DFT results

[r2SCAN meta-GGA] Sr2Cu2O3 (space group Fdd2, #43): density = 5.22 g/cm³, cohesive energy = 4.79 eV/atom
[r2SCAN meta-GGA] TiTa2Co2CuInSn2 (space group Imm2): density = 9.94 g/cm³, energy above competing phases = 65 meV/atom, cohesive energy = 4.94 eV/atom
[r2SCAN meta-GGA] Ti2Co2Ag (space group Immm, #71) (remark: doubtful): density = 7.416 g/cm³, mean distance to the nearest neighbour = 2.347 Å, lattice constant a = 4.259 Å, lattice constant b = 5.048 Å, lattice constant c = 6.696 Å, mean distance from the Ag site to its 4 nearest neighbours = 2.572 Å
[r2SCAN meta-GGA] niobium(IV) oxide (space group Pa-3, #205): density = 6.429 g/cm³, mean distance to the nearest neighbour = 2.065 Å, lattice constant a = 5.053 Å, mean distance from the Nb site to its 6 nearest neighbours = 2.065 Å [measured: NbO2 (I41/a): density 5.9 g/cm³ (X-ray)]
[r2SCAN meta-GGA] Nb3W2Mo (space group P2/m): density = 12.25 g/cm³, mean distance to the nearest neighbour = 2.721 Å, lattice constant a = 2.798 Å, lattice constant b = 4.555 Å, lattice constant c = 7.894 Å, β of the conventional cell = 90.20 °
[r2SCAN meta-GGA] Cu3Se2 (space group Ia-3d, #230), without spin polarization: density = 6.69 g/cm³, cohesive energy = 3.39 eV/atom, states at Fermi level = 0.719 per eV per atom [measured: Cu3Se2 (umangite, tetragonal, P-421m): density 6.604 g/cm³ (298 K, natural mineral)]
[r2SCAN+rVV10] non-crystalline 77.5SnO2·10.5SiO2·4.7Al2O3·7.3WO3 (remark: a learned potential made the glass): density = 5.822 g/cm³, Young's modulus = 109.635 GPa, mean coordination of the cations = 5.429, mean bond length = 1.998 Å, formation energy = -1.979 eV/atom
[r2SCAN meta-GGA] MnCo2ZnC (space group P4/mmm, #123): density = 7.52 g/cm³
[r2SCAN meta-GGA] LaMnN2 (space group I-42d): density = 6.57 g/cm³, energy above competing phases = 217 meV/atom, cohesive energy = 5.11 eV/atom, states at Fermi level = 0.05 per eV per atom
[r2SCAN0] Ba9Ca17CrO27 (space group Cm, #8): density = 4.69 g/cm³, energy above competing phases = 111 meV/atom
[r2SCAN meta-GGA] CrS (space group P63/mmc): density = 4.37 g/cm³, energy above competing phases = 27 meV/atom, cohesive energy = 4.09 eV/atom, states at Fermi level = 0.41 per eV per atom [measured: density 4.85 g/cm³ (hexagonal); CrS (phase not stated): cohesive energy 824 kJ/mol, or 4.27 eV per atom (heats of formation)]
[r2SCAN meta-GGA] Mo2PtNi (space group I4/mmm, #139): density = 13.13 g/cm³, mean distance to the nearest neighbour = 2.633 Å, lattice constant a = 3.724 Å, lattice constant c = 8.132 Å, mean distance from the Pt site to its 12 nearest neighbours = 2.716 Å
[r2SCAN meta-GGA] V7Al45 (space group C2/m): density = 3.17 g/cm³, energy above competing phases = 17 meV/atom, cohesive energy = 3.90 eV/atom, states at Fermi level = 0.38 per eV per atom [measured: density 3.099 g/cm³ (X-ray)]
[r2SCAN meta-GGA] CoScO3 perovskite: density = 5.47 g/cm³, energy above competing phases = 31 meV/atom, cohesive energy = 6.02 eV/atom
[r2SCAN meta-GGA] La2IrPt3Ge4 (space group P-4m2): density = 11.6 g/cm³
[r2SCAN meta-GGA] MgLaYO4 (space group Aem2, #39): density = 5.766 g/cm³, mean distance to the nearest neighbour = 2.095 Å, lattice constant a = 5.580 Å, lattice constant b = 5.428 Å, lattice constant c = 12.02 Å, mean distance from the Y site to its 4 nearest neighbours = 2.305 Å